DFT results

When Y2ZnIn (No. 123) is calculated with r2SCAN, the plasma frequency is 3.63 eV, the rms Fermi velocity is 4.18 ×10⁵ m/s, the resistivity times mean free path is 18.9 ×10⁻¹⁶ Ω m², the lowest plasma frequency is 3.36 eV, the highest plasma frequency is 3.75 eV and the resistivity times mean free path along best axis is 18.1 ×10⁻¹⁶ Ω m².
We ran r2SCAN on CuZnAl2 (No. 166) and found that its plasma frequency is 7.78 eV, its rms Fermi velocity is 10.9 ×10⁵ m/s, its resistivity times mean free path is 9.44 ×10⁻¹⁶ Ω m², its lowest plasma frequency is 5.89 eV, its highest plasma frequency is 8.57 eV and its resistivity times mean free path along best axis is 8.13 ×10⁻¹⁶ Ω m².
When NpAl2 (No. 227) is calculated with r2SCAN, the plasma frequency is 2.98 eV, the rms Fermi velocity is 3.48 ×10⁵ m/s and the resistivity times mean free path is 21.0 ×10⁻¹⁶ Ω m².
When Ni14CuSn (No. 38) is calculated with r2SCAN, the plasma frequency is 4.38 eV, the rms Fermi velocity is 2.68 ×10⁵ m/s, the resistivity times mean free path is 9.76 ×10⁻¹⁶ Ω m², the lowest plasma frequency is 4.23 eV, the highest plasma frequency is 4.50 eV and the resistivity times mean free path along best axis is 8.16 ×10⁻¹⁶ Ω m².
We ran r2SCAN on Mg2Zn15Ga2 (R-3m) and found that its plasma frequency is 5.46 eV, its rms Fermi velocity is 8.54 ×10⁵ m/s, its resistivity times mean free path is 15.1 ×10⁻¹⁶ Ω m², its lowest plasma frequency is 5.38 eV, its highest plasma frequency is 5.63 eV and its resistivity times mean free path along best axis is 14.4 ×10⁻¹⁶ Ω m².
We ran r2SCAN on Sc2MnPtC (No. 123) and found that its plasma frequency is 4.03 eV, its rms Fermi velocity is 5.47 ×10⁵ m/s, its resistivity times mean free path is 17.3 ×10⁻¹⁶ Ω m², its lowest plasma frequency is 3.57 eV, its highest plasma frequency is 4.82 eV and its resistivity times mean free path along best axis is 13.2 ×10⁻¹⁶ Ω m².
When La4Mg (No. 139) is calculated with r2SCAN, the plasma frequency is 3.02 eV, the rms Fermi velocity is 3.75 ×10⁵ m/s, the resistivity times mean free path is 21.6 ×10⁻¹⁶ Ω m², the lowest plasma frequency is 2.28 eV, the highest plasma frequency is 3.33 eV and the resistivity times mean free path along best axis is 18.2 ×10⁻¹⁶ Ω m².
When ScRhIn (No. 63) is calculated with r2SCAN, the plasma frequency is 3.88 eV, the rms Fermi velocity is 4.42 ×10⁵ m/s, the resistivity times mean free path is 15.9 ×10⁻¹⁶ Ω m², the lowest plasma frequency is 3.55 eV, the highest plasma frequency is 4.07 eV and the resistivity times mean free path along best axis is 14.5 ×10⁻¹⁶ Ω m².
When CoNb2S4 (No. 58) is calculated with r2SCAN, the plasma frequency is 0.84 eV, the rms Fermi velocity is 1.55 ×10⁵ m/s, the resistivity times mean free path is 123 ×10⁻¹⁶ Ω m², the lowest plasma frequency is 0.72 eV, the highest plasma frequency is 1.02 eV and the resistivity times mean free path along best axis is 85.4 ×10⁻¹⁶ Ω m².
We ran r2SCAN on LiRuAs (No. 129) and found that its plasma frequency is 3.14 eV, its rms Fermi velocity is 4.45 ×10⁵ m/s, its resistivity times mean free path is 23.2 ×10⁻¹⁶ Ω m², its lowest plasma frequency is 1.02 eV, its highest plasma frequency is 3.78 eV and its resistivity times mean free path along best axis is 16.0 ×10⁻¹⁶ Ω m².
We ran r2SCAN on MnNi2Rh3 (Cmmm) and found that its plasma frequency is 4.14 eV, its rms Fermi velocity is 2.77 ×10⁵ m/s, its resistivity times mean free path is 9.02 ×10⁻¹⁶ Ω m², its lowest plasma frequency is 3.36 eV, its highest plasma frequency is 4.56 eV and its resistivity times mean free path along best axis is 7.49 ×10⁻¹⁶ Ω m².
When Sr2BiSnSe5 (No. 36) is calculated with r2SCAN+rVV10, the plasma frequency is 2.02 eV, the rms Fermi velocity is 5.45 ×10⁵ m/s, the resistivity times mean free path is 73.5 ×10⁻¹⁶ Ω m², the lowest plasma frequency is 0.27 eV, the highest plasma frequency is 3.40 eV and the resistivity times mean free path along best axis is 27.5 ×10⁻¹⁶ Ω m².
We ran r2SCAN on Pd9AuBi2 (No. 123) and found that its plasma frequency is 2.47 eV, its rms Fermi velocity is 2.60 ×10⁵ m/s, its resistivity times mean free path is 25.1 ×10⁻¹⁶ Ω m², its lowest plasma frequency is 2.16 eV, its highest plasma frequency is 2.61 eV and its resistivity times mean free path along best axis is 23.8 ×10⁻¹⁶ Ω m².
We ran r2SCAN on AlTa3N4 (No. 221) and found that its plasma frequency is 8.90 eV, its rms Fermi velocity is 8.44 ×10⁵ m/s and its resistivity times mean free path is 5.49 ×10⁻¹⁶ Ω m².
We ran r2SCAN on TaRh2Cu (No. 123) and found that its plasma frequency is 3.39 eV, its rms Fermi velocity is 6.57 ×10⁵ m/s, its resistivity times mean free path is 30.0 ×10⁻¹⁶ Ω m², its lowest plasma frequency is 3.14 eV, its highest plasma frequency is 3.51 eV and its resistivity times mean free path along best axis is 28.5 ×10⁻¹⁶ Ω m².
We ran r2SCAN on Sc2Ti4Sn3N3 (No. 15) and found that its plasma frequency is 3.16 eV, its rms Fermi velocity is 3.25 ×10⁵ m/s, its resistivity times mean free path is 17.4 ×10⁻¹⁶ Ω m², its lowest plasma frequency is 1.94 eV, its highest plasma frequency is 3.73 eV and its resistivity times mean free path along best axis is 12.7 ×10⁻¹⁶ Ω m².
We ran r2SCAN on LaNiGa3 (No. 119) and found that its plasma frequency is 4.61 eV, its rms Fermi velocity is 5.77 ×10⁵ m/s, its resistivity times mean free path is 14.0 ×10⁻¹⁶ Ω m², its lowest plasma frequency is 4.48 eV, its highest plasma frequency is 4.86 eV and its resistivity times mean free path along best axis is 12.9 ×10⁻¹⁶ Ω m².
We ran r2SCAN+rVV10 on CaIn2Bi3 (No. 15) and found that its plasma frequency is 4.59 eV, its rms Fermi velocity is 7.27 ×10⁵ m/s, its resistivity times mean free path is 18.3 ×10⁻¹⁶ Ω m², its lowest plasma frequency is 4.34 eV, its highest plasma frequency is 4.73 eV and its resistivity times mean free path along best axis is 16.5 ×10⁻¹⁶ Ω m².
When HfRhAl (No. 189) is calculated with r2SCAN, the plasma frequency is 3.45 eV, the rms Fermi velocity is 3.77 ×10⁵ m/s, the resistivity times mean free path is 17.8 ×10⁻¹⁶ Ω m², the lowest plasma frequency is 2.55 eV, the highest plasma frequency is 4.76 eV and the resistivity times mean free path along best axis is 10.4 ×10⁻¹⁶ Ω m².
We ran r2SCAN on Pd5Pt2Ga3 (No. 12) and found that its plasma frequency is 3.73 eV, its rms Fermi velocity is 5.33 ×10⁵ m/s, its resistivity times mean free path is 20.3 ×10⁻¹⁶ Ω m², its lowest plasma frequency is 2.74 eV, its highest plasma frequency is 4.57 eV and its resistivity times mean free path along best axis is 14.7 ×10⁻¹⁶ Ω m².
We ran r2SCAN on SrSn5 (No. 71) and found that its plasma frequency is 5.98 eV, its rms Fermi velocity is 9.94 ×10⁵ m/s, its resistivity times mean free path is 15.1 ×10⁻¹⁶ Ω m², its lowest plasma frequency is 3.81 eV, its highest plasma frequency is 6.94 eV and its resistivity times mean free path along best axis is 11.6 ×10⁻¹⁶ Ω m².
We ran r2SCAN on Zr4AlGe (P4/mcc) and found that its plasma frequency is 3.45 eV, its rms Fermi velocity is 3.59 ×10⁵ m/s, its resistivity times mean free path is 15.8 ×10⁻¹⁶ Ω m², its lowest plasma frequency is 3.11 eV, its highest plasma frequency is 4.06 eV and its resistivity times mean free path along best axis is 12.6 ×10⁻¹⁶ Ω m².
We ran r2SCAN on MnPd3Zn12 (No. 123) and found that its plasma frequency is 7.02 eV, its rms Fermi velocity is 9.08 ×10⁵ m/s, its resistivity times mean free path is 10.1 ×10⁻¹⁶ Ω m², its lowest plasma frequency is 6.44 eV, its highest plasma frequency is 7.29 eV and its resistivity times mean free path along best axis is 9.18 ×10⁻¹⁶ Ω m².
When LaMg5Ir2 (No. 71) is calculated with r2SCAN, the plasma frequency is 4.13 eV, the rms Fermi velocity is 6.14 ×10⁵ m/s, the resistivity times mean free path is 18.7 ×10⁻¹⁶ Ω m², the lowest plasma frequency is 3.97 eV, the highest plasma frequency is 4.29 eV and the resistivity times mean free path along best axis is 16.2 ×10⁻¹⁶ Ω m².
When FrHg3F9 (No. 191) is calculated with r2SCAN, the plasma frequency is 2.82 eV, the rms Fermi velocity is 4.41 ×10⁵ m/s, the resistivity times mean free path is 27.8 ×10⁻¹⁶ Ω m², the lowest plasma frequency is 2.46 eV, the highest plasma frequency is 3.44 eV and the resistivity times mean free path along best axis is 20.1 ×10⁻¹⁶ Ω m².
When K5Bi2F12 (No. 12) is calculated with r2SCAN, the plasma frequency is 0.62 eV, the rms Fermi velocity is 1.12 ×10⁵ m/s, the resistivity times mean free path is 156 ×10⁻¹⁶ Ω m², the lowest plasma frequency is 0.12 eV, the highest plasma frequency is 0.97 eV and the resistivity times mean free path along best axis is 68.2 ×10⁻¹⁶ Ω m².
When Y3Rh7Cu2 (No. 166) is calculated with r2SCAN, the plasma frequency is 3.09 eV, the rms Fermi velocity is 3.21 ×10⁵ m/s, the resistivity times mean free path is 18.2 ×10⁻¹⁶ Ω m², the lowest plasma frequency is 1.74 eV, the highest plasma frequency is 3.57 eV and the resistivity times mean free path along best axis is 14.0 ×10⁻¹⁶ Ω m².
When NiIr3 (No. 47) is calculated with r2SCAN, the plasma frequency is 5.63 eV, the rms Fermi velocity is 4.30 ×10⁵ m/s, the resistivity times mean free path is 7.59 ×10⁻¹⁶ Ω m², the lowest plasma frequency is 4.75 eV, the highest plasma frequency is 6.03 eV and the resistivity times mean free path along best axis is 6.72 ×10⁻¹⁶ Ω m².
When Ca2Au15Bi2 (No. 166) is calculated with r2SCAN, the plasma frequency is 4.07 eV, the rms Fermi velocity is 6.26 ×10⁵ m/s, the resistivity times mean free path is 20.2 ×10⁻¹⁶ Ω m², the lowest plasma frequency is 3.45 eV, the highest plasma frequency is 5.09 eV and the resistivity times mean free path along best axis is 13.9 ×10⁻¹⁶ Ω m².
We ran r2SCAN on BaLa2Ru (No. 160) and found that its plasma frequency is 1.46 eV, its rms Fermi velocity is 2.80 ×10⁵ m/s, its resistivity times mean free path is 70.2 ×10⁻¹⁶ Ω m², its lowest plasma frequency is 1.45 eV, its highest plasma frequency is 1.48 eV and its resistivity times mean free path along best axis is 67.5 ×10⁻¹⁶ Ω m².
When Sc2CuZn (No. 123) is calculated with r2SCAN, the plasma frequency is 4.64 eV, the rms Fermi velocity is 4.65 ×10⁵ m/s, the resistivity times mean free path is 11.1 ×10⁻¹⁶ Ω m², the lowest plasma frequency is 4.49 eV, the highest plasma frequency is 4.91 eV and the resistivity times mean free path along best axis is 10.3 ×10⁻¹⁶ Ω m².
We ran r2SCAN+rVV10 on Y4NCl6 (No. 55) and found that its plasma frequency is 1.68 eV, its rms Fermi velocity is 3.49 ×10⁵ m/s, its resistivity times mean free path is 69.8 ×10⁻¹⁶ Ω m², its lowest plasma frequency is 0.55 eV, its highest plasma frequency is 2.81 eV and its resistivity times mean free path along best axis is 26.0 ×10⁻¹⁶ Ω m².